Simulation summary

Compound, Symmetry, Method, Reflectance (450 nm) [%], Reflectance (550 nm) [%], Reflectance (633 nm) [%], Reflectance (650 nm) [%]
Pt₂ZrMg, "Fm-3m, cubic", r²SCAN, 37, 36, 52, 57
CaMg5Ag6, Immm, r²SCAN, 84, 85, 85, 85
IrCo₂Nb₂, "P4/mbm, tetragonal", r²SCAN, 57, 55, 56, 57
Pt₆SrNaB₂, "P6/mmm, hexagonal", r²SCAN, 58, 60, 63, 64
AuPd₅P₂, "Immm, orthorhombic", r²SCAN, 44, 51, 62, 63
LaAgGa3, I4mm, r²SCAN, 56, 59, 62, 62
W2RhIr2B5, Imm2, r²SCAN, 52, 51, 53, 54
SrY2Ag2Al7, R-3m, r²SCAN, 57, 60, 58, 58
Y2GeSi, P21/m, r²SCAN, 45, 40, 41, 41
Nb2Ni2Rh, P4/mbm, r²SCAN, 59, 53, 51, 51
YGe, I41/amd, r²SCAN, 46, 47, 45, 44
Ga₂Ru₂CaC, "P4/mmm, tetragonal", r²SCAN, 43, 48, 53, 54
RhNi₄, "I4/mmm, tetragonal", r²SCAN, 71, 70, 73, 73
Y2FeCuC, P4/mmm, r²SCAN, 44, 46, 45, 44
Ag₅SeO₆, "C2/m, monoclinic", r²SCAN, 17, 18, 18, 17
Pd₂SrBa₂, "Immm, orthorhombic", r²SCAN, 44, 40, 43, 44
Sn₃Ca₅Sr₂N₂, "Cmmm, orthorhombic", r²SCAN, 37, 37, 36, 36
Pd₇Nb, "I4/mmm, tetragonal", r²SCAN, 63, 64, 67, 68
SrAg8Ga4, I4/mmm, r²SCAN, 71, 74, 74, 74
Sr2Pd4In3Sn, P-4m2, r²SCAN, 49, 72, 76, 76
Sr4Au5Zn2, P2/m, r²SCAN, 50, 50, 51, 53
Sr3Pd2As4, C2/m, r²SCAN, 39, 42, 40, 40
RuS, "P4/nmm, tetragonal", r2SCAN+rVV10, 45, 47, 42, 42
Ir₃Zr₂Si₅, "Ibam, orthorhombic", r²SCAN, 45, 48, 48, 48